Calculations on Zr2AlSi (space group P2_1/m) with r2SCAN meta-GGA yield an energy above the hull (EAH) of 23 meV per atom, a crystal binding energy relative to isolated atoms of 5.69 eV/atom, a density of states at the Fermi energy of 0.46 per eV per atom, a Sommerfeld constant without mass enhancement of 4.32 mJ/(mol K²) and a ρ of 5.24 g/cm3.
Calculations on La3Sb2S (space group P-3m1) with r²SCAN+rVV10 yield an energy above the hull (EAH) of 31 meV per atom, a crystal binding energy relative to isolated atoms of 5.36 eV/atom, a density of states at the Fermi energy of 0.35 per eV per atom, a Sommerfeld constant without mass enhancement of 4.92 mJ/(mol K²), a ρ of 6.09 g/cm3 and a formation energy with SOC of -1.807 eV/atom.
Calculations on Mg3HfPt4 (space group Pmma) with r2SCAN meta-GGA yield an energy above the hull (EAH) of 0.0 meV per atom, a crystal binding energy relative to isolated atoms of 5.27 eV/atom, a density of states at the Fermi energy of 0.25 per eV per atom, a Sommerfeld constant without mass enhancement of 4.64 mJ/(mol K²), a ρ of 13.19 g/cm3 and a formation energy with SOC of -0.969 eV/atom.
When Ir (fcc, Fm-3m) is measured, the cohesive energy is 6.93 eV per atom (0 K), the Sommerfeld coefficient is 3.2 mJ/(mol K²) and the density is 22.4 g/cm³ (293 K). Calculations on Ir (space group P4_2/mnm) with r2SCAN meta-GGA yield an energy above the hull (EAH) of 153 meV per atom, a crystal binding energy relative to isolated atoms of 6.97 eV/atom, a density of states at the Fermi energy of 1.20 per eV per atom, a Sommerfeld constant without mass enhancement of 2.84 mJ/(mol K²), a ρ of 22.12 g/cm3 and a formation energy with SOC of 0.147 eV/atom.